First-principles data

Crystal; Symmetry; Case; Theory; E_f [eV per atom]; expt.
cubic BaZrO3; Pm-3m; no spin; r2SCAN; -3.6; BaZrO3 (cubic, Pm-3m): formation enthalpy -1769 kJ/mol, or -3.6669 eV/atom (298 K)
Rb3Bi3USe8; R-3m; -; r²SCAN+rVV10; -1.0; -
Sc5Rh4Ge10; P4/mbm; -; r2SCAN; -0.7; -
C₈H₃F₂MnO₅; P2₁/c, monoclinic; -; r²SCAN+rVV10; -0.6; -
C14H17ClO3S; P21; -; r²SCAN+rVV10; -0.2; -
TaMoVCrC₂; P4mm, tetragonal; -; LAK; -0.2; -
ZrSn₂SSe₅; P3m1, trigonal; -; r²SCAN+rVV10; -0.9; -
TlNdTe₂; R3̄m, rhombohedral; -; r²SCAN+rVV10; -1.3; -